First-principles data

With r2SCAN+rVV10 with HSE06 band edges, we obtain for an interstitial H atom in α-GeTe (in the growth that favours it most) a formation energy with Fermi level in mid gap of 1.77 eV.
Calculations on Li replacing Mg in RbMgAsI6 (space group P312) (in equilibrium with the phases into which the crystal would decompose) with r2SCAN+rVV10 with HSE06 band edges (remark: further charges may be stable) yield a formation energy with Fermi level in mid gap of 0.05 eV.
Calculations on Ge on Al's site in TiFeRhAl (space group F-43m) (in the growth that favours it most) with r2SCAN with HSE06 band edges yield a formation energy with Fermi level in mid gap of 1.21 eV.
With r2SCAN+rVV10 with HSE06 band edges, we obtain for I replacing Te in Sr3Te2S (space group I4/mmm) (in the growth that favours it most) (remark: further charges may be stable) a formation energy with Fermi level in mid gap of -1.19 eV.
With r2SCAN with HSE06 band edges, we obtain for an Al vacancy in delafossite CuAlO2 (space group R-3m) (in the growth that favours it most) (remark: further charges may be stable) a formation energy with Fermi level in mid gap of 1.68 eV.
Calculations on a Sc vacancy in ordered Sc0.25Ga0.75N (space group Cm) (in the growth that favours it most) with r2SCAN with HSE06 band edges (remark: further charges may be stable) yield a formation energy with Fermi level in mid gap of 6.00 eV.
Calculations on F replacing O in tetragonal BaO2 (in equilibrium with the phases into which the crystal would decompose) with r2SCAN with HSE06 band edges (remark: further charges may be stable) yield a formation energy with Fermi level in mid gap of 1.07 eV.
Calculations on In replacing Cd in Mg2Cd2Te3Se (space group C2) (in the growth that favours it most) with r2SCAN+rVV10 with HSE06 band edges (remark: further charges may be stable) yield a formation energy with Fermi level in mid gap of 0.08 eV.
With r2SCAN+rVV10 with HSE06 band edges, we obtain for Cl on S's site in 1T-ZrS2 (space group P-3m1) (in the growth that favours it most) (remark: further charges may be stable) a formation energy with Fermi level in mid gap of -0.40 eV.
With r2SCAN with HSE06 band edges, we obtain for Si replacing Al in CuAlTeS (space group Cc) (in the growth that favours it most) a formation energy with Fermi level in mid gap of 1.25 eV.
With r2SCAN with HSE06 band edges, we obtain for F replacing S in Ag2GeS3 (space group Cmc2_1) (site 8b at 0.16 0.2 0.39, in the growth that favours it most) a formation energy with Fermi level in mid gap of 0.69 eV.
Calculations on a Se interstitial in ordered Mg0.75Zn0.25Se (space group P-43m) (in the growth that favours it most) with r2SCAN+rVV10 with HSE06 band edges yield a formation energy with Fermi level in mid gap of 1.51 eV.
Calculations on N on Te's site in Cu2CdSnTe2S2 (space group Fmm2) (in the growth that favours it most) with r2SCAN+rVV10 with HSE06 band edges yield a formation energy with Fermi level in mid gap of 2.71 eV.
With r2SCAN with HSE06 band edges, we obtain for a F vacancy in CaZnF4 (space group I4_1/a) (in the growth that favours it most) a formation energy with Fermi level in mid gap of -0.26 eV.
With r2SCAN+rVV10 with HSE06 band edges, we obtain for Tm replacing K in K3NbSe4 (space group Pnma) (site 8d at 0.06 0.55 0.29, in the growth that favours it most) (remark: further charges may be stable) a formation energy with Fermi level in mid gap of 2.00 eV.
Calculations on a P interstitial in K3Na2SnP3 (space group Cmce) (in the growth that favours it most) with r2SCAN+rVV10 with HSE06 band edges (remark: further charges may be stable) yield a formation energy with Fermi level in mid gap of 1.26 eV.
With r2SCAN+rVV10 with HSE06 band edges, we obtain for C on Sb's site in Ga3AlSb4 (space group P-43m) (in the growth that favours it most) a formation energy with Fermi level in mid gap of 2.03 eV.
With r2SCAN with HSE06 band edges, we obtain for an O interstitial in trirutile-type Bi2MgO6 (in equilibrium with the phases into which the crystal would decompose) a formation energy with Fermi level in mid gap of 1.13 eV.
With r2SCAN with HSE06 band edges, we obtain for Al vacancy in MgTiIrAl (space group F-43m) (in the growth that favours it most) a formation energy with Fermi level in mid gap of 0.42 eV.
With r2SCAN+rVV10 with HSE06 band edges, we obtain for Nb vacancy in Nb2PS10 (space group P21212) (site 4c at 0.21 0.75 0.43, in the growth that favours it most) (remark: further charges may be stable) a formation energy with Fermi level in mid gap of 1.32 eV.
With r2SCAN with HSE06 band edges, we obtain for Co replacing Mg in BaSr2MgSi2O8 (space group P-3m1) (in the growth that favours it most) (remark: further charges may be stable) a formation energy with Fermi level in mid gap of 0.31 eV.
With r2SCAN+rVV10 with HSE06 band edges, we obtain for an interstitial H atom in CaAl2Te4 (space group P4/nbm) (in the growth that favours it most) a formation energy with Fermi level in mid gap of 1.88 eV.
With r2SCAN with HSE06 band edges, we obtain for Al replacing Si in BaZn2Si2O7 (space group Cmcm) (in the growth that favours it most) (remark: further charges may be stable) a formation energy with Fermi level in mid gap of 1.14 eV.
With r2SCAN with HSE06 band edges, we obtain for an interstitial H atom in beta-SiB3 (in the growth that favours it most) (remark: further charges may be stable) a formation energy with Fermi level in mid gap of 1.41 eV.